beta′-RuTa, compare: elements; RPBE; band gap in RPBE: 0.00 eV